Calculated properties

SrAgSF in P4/nmm; PBEsol; volume of the conventional unit cell (8 atoms): 145.5 Å³
face-centered cubic aluminum; PBE; volume of the conventional unit cell (4 atoms): 66.21 Å³
L10 VPt; optB86b-vdW; volume of the conventional unit cell: 28.04 Å³; number of formula units Z: 1
V3Te in Pm-3n; r2SCAN; volume of the conventional unit cell: 116.4 Å³; number of formula units Z: 2
Be2Zn3SSe4 in I-4m2; SevenNet-l3i5 (machine-learned potential); volume of the conventional unit cell (20 atoms): 408.6 Å³; volume per atom: 20.43 Å³
SrCaAl4 in F-43m; r2SCAN; volume of the conventional unit cell: 536.9 Å³; number of formula units Z: 4; volume per atom: 22.37 Å³
Ca2ZrSnO6 in I4/m; PBE; volume of the conventional unit cell (20 atoms): 263.0 Å³; volume per atom: 13.15 Å³
CaZrCd4Sb4 in P2/m; PBEsol; volume of the conventional unit cell (Z = 1): 263.6 Å³
MgCoGaO4 in Imma; PBEsol; volume of the conventional unit cell (Z = 4): 269.5 Å³
manganese dichloride in P42/nmc; PBE+D3(BJ) (remark: not the ground state); volume of the conventional unit cell: 153.5 Å³; number of formula units Z: 2; volume per atom: 25.59 Å³
SbBP2 in P3m1; r2SCAN; volume of the conventional unit cell: 72.72 Å³; number of formula units Z: 1
Tl2NiAlF7 in Imma; PBE+U; volume of the conventional unit cell (44 atoms): 662.2 Å³
Ti5GeN4 in R-3m; r2SCAN; volume of the conventional unit cell (hexagonal axes, Z = 3): 325.5 Å³
MoPt3 in R-3m; HSEsol; volume of the conventional unit cell (hexagonal axes, 12 atoms): 177.2 Å³
Sn3GeRuP4 in P1; r2SCAN; volume of the conventional unit cell: 189.3 Å³; number of formula units Z: 1; volume per atom: 21.04 Å³
KNa(IO3)2 in R3; r2SCAN; volume of the conventional unit cell (hexagonal axes): 510.9 Å³; number of formula units Z: 3
YbNbO4 in C2/c; r2SCAN; volume of the conventional unit cell (24 atoms): 285.6 Å³
Zr3Au2Cd in P4/mmm; HSE06; volume of the conventional unit cell (Z = 1): 120.6 Å³
TaWB2 in Pmmn; r2SCAN; volume of the conventional unit cell: 86.16 Å³; number of atoms in the cell: 8
TaMo3 in Immm; PET-OMat-S (machine-learned potential); volume of the conventional unit cell: 261.2 Å³; number of atoms in the cell: 16
MnCuTe2 in P-3m1; PET-OMat-S (machine-learned potential); volume of the conventional unit cell: 87.44 Å³; number of formula units Z: 1
Cu3Ti2F14 in P-1; r²SCAN+U; volume of the conventional unit cell (Z = 1): 307.2 Å³
AgSbTeS in C2/m; vdW-DF3-opt2; volume of the conventional unit cell (16 atoms): 439.0 Å³
TaSi3C4 in P-43m; PBE; volume of the conventional unit cell (8 atoms): 92.73 Å³
SnTi3O8 in P3m1; LDA; volume of the conventional unit cell (12 atoms): 298.6 Å³
In2AlAs2Sb in Imm2; PET-OMat-S (machine-learned potential); volume of the conventional unit cell: 356.3 Å³; number of atoms in the cell: 12
GdCuOSe in P4/nmm; HSE06; volume of the conventional unit cell (8 atoms): 135.1 Å³; volume per atom: 16.88 Å³
Ba4Sc8Ru3RhSb4 in Cmmm; r²SCAN+rVV10; volume of the conventional unit cell: 1040 Å³; number of formula units Z: 2
chalcopyrite copper aluminum sulfide; r2SCAN; volume of the conventional unit cell: 293.2 Å³; number of atoms in the cell: 16
Sc2Zn in Pnma; r2SCAN; volume of the conventional unit cell: 245.3 Å³; number of formula units Z: 4
NbPSe in Immm; r2SCAN; volume of the conventional unit cell: 211.1 Å³; number of formula units Z: 4
AgGe2Te3 in Immm; r²SCAN+rVV10; volume of the conventional unit cell (Z = 2): 302.9 Å³